Compound, Space group, Functional, Remark, Result
Sc4 Se3 Te3, "C2/m, #12", HSE06+D3, -, volume of the unit cell 545.3 Å³; number of formula units Z 2; volume per atom 27.27 Å³
Ca2 O4 Sn1, "Pbam, #55", PBEsol, -, cell volume (Z = 2) 181.1 Å³
Ba3 Ir2 Zn7, "I4/mmm, #139", r²SCAN, -, unit cell volume 632.2 Å³; number of formula units Z 2; volume per atom 26.34 Å³
Al1 Ir1 Ru1 Zr1, "F-43m, #216", r²SCAN, -, volume of the conventional unit cell 247.9 Å³; number of atoms in the cell 16
Ca3 Cr2 La3 N7, "R3, #146", r²SCAN, -, "unit cell volume (hexagonal axes, Z = 3) 696.1 Å³; volume per atom 15.47 Å³"
rock-salt ScP, "Fm-3m, #225", PBEsol, -, conventional cell volume (Z = 4) 145.0 Å³; volume per atom 18.12 Å³
Ca1 O6 Sc2 Ti1, "R-3, #148", HSE06, -, unit-cell volume (hexagonal axes) 395.2 Å³; number of formula units Z 3; volume per atom 13.17 Å³
CuAu-type InGaAs2, -, PBE, -, volume of the unit cell 106.3 Å³; number of formula units Z 1; volume per atom 26.57 Å³
As1 Nb1 O4, "Cmmm, #65", PBEsol, -, unit cell volume 142.4 Å³; number of formula units Z 2
In2 Pt1 Sc3, "P4/mmm, #123", MACE-MPA-0 (machine-learned potential), -, unit cell volume (6 atoms) 127.0 Å³
BaSbSe2F, P-1, r2SCAN+rVV10, -, volume of the unit cell 541.2 Å³; number of atoms in the cell 20
Na2 Nb1 O6 Ta1, "Pmm2, #25", PBEsol, -, unit-cell volume 123.3 Å³; number of formula units Z 1
CaMgPN3, Cc, r²SCAN, -, unit cell volume 291.4 Å³; number of atoms in the cell 24; volume per atom 12.14 Å³
Ge4 O5, "I4/m, #87", LDA, doubtful: it relaxed to a cell whose proportions differ from the given one's by over 8%, cell volume (18 atoms) 243.7 Å³
I3 La1, "P63/m, #176", PBEsol, -, unit cell volume (Z = 2) 303.8 Å³
Cr4 V1 Zr1, "F-43m, #216", PBEsol, -, cell volume V (24 atoms) 321.6 Å³; volume per atom 13.40 Å³